Bi₂FeTe₄ (Pnma) by r2SCAN -> conventional cell volume 894.9 Å³, number of formula units Z 4
InMgScSi (Pmmm) by PBEsol -> unit cell volume 76.06 Å³, number of atoms in the cell 4
O₈PmS₂Tl (C2/m) by r2SCAN -> unit cell volume 421.7 Å³, number of formula units Z 2, volume per atom 17.57 Å³
Ti2Sn3S7Se3 (P3m1) by r2SCAN+D3(BJ) -> unit-cell volume 336.6 Å³, number of formula units Z 1, volume per atom 22.44 Å³
tetradymite-type Bi2Te2Se (R-3m) by r2SCAN+D4 -> cell volume (hexagonal axes) 501.1 Å³, number of atoms in the cell 15, volume per atom 33.41 Å³
CoMn₂Ni₅ (Pmmm) by PET-OMat-S (machine-learned potential) -> unit-cell volume 89.81 Å³, number of atoms in the cell 8
CuLaSi (P6₃/mmc) by r2SCAN -> conventional cell volume (6 atoms) 128.8 Å³, volume per atom 21.46 Å³
O₆Th₂Zr (Imm2) by HSE06 -> cell volume V 240.3 Å³, number of atoms in the cell 18
PtRuNi2Si4 (Pm) by PBEsol -> unit cell volume (8 atoms) 103.2 Å³, volume per atom 12.91 Å³
hexagonal SZn by LDA -> volume of the conventional unit cell 74.75 Å³, number of formula units Z 2
AsCeHgN (P4/nmm) by r2SCAN -> unit cell volume (Z = 2) 157.4 Å³
C₃Hf₂Ta₂ (I4/mmm) by r2SCAN -> volume of the conventional unit cell 184.9 Å³, number of atoms in the cell 14, volume per atom 13.21 Å³